First-principles data

[r2SCAN] tetragonal HfZrPd2Cu2Al2 (No. 115): mean interband ε″ (800–2500 nm) = 28
[r2SCAN] tetragonal Zr2PdPtCu2Al2 (No. 115): mean interband ε″ (800–2500 nm) = 26
[r2SCAN] tetragonal TiRh2Pt (No. 123): mean interband ε″ (800–2500 nm) = 31
[r2SCAN] rhombohedral CaMg2CuAu4 (No. 166): mean interband ε″ (800–2500 nm) = 46
[r2SCAN] tetragonal ScPdAgAu (No. 119): mean interband ε″ (800–2500 nm) = 24
[r2SCAN] orthorhombic Pd5Bi (No. 67): mean interband ε″ (800–2500 nm) = 54
[r2SCAN] tetragonal Hf3ZrAu2 (No. 99): mean interband ε″ (800–2500 nm) = 34
[r2SCAN] monoclinic Pd2Cu5Ag2 (No. 12): mean interband ε″ (800–2500 nm) = 26
[r2SCAN] orthorhombic ErNiSi3 (No. 65): mean interband ε″ (800–2500 nm) = 21
[r2SCAN] tetragonal Sc2CoAl4Ge2 (No. 139): mean interband ε″ (800–2500 nm) = 22
[r2SCAN] monoclinic Ba2Pt6GaSn (No. 12): mean interband ε″ (800–2500 nm) = 29
[r2SCAN] La7Co2Sn3 (Cmmm): mean interband ε″ (800–2500 nm) = 38
[r2SCAN] cubic zinc monoselenide (No. 225): mean interband ε″ (800–2500 nm) = 0.00
[r2SCAN] CaAg2In (Fm-3m): mean interband ε″ (800–2500 nm) = 24
[r2SCAN] Ta2NbIr3 (Imma): mean interband ε″ (800–2500 nm) = 44
[r2SCAN] BaGe6 (Cmcm): mean interband ε″ (800–2500 nm) = 11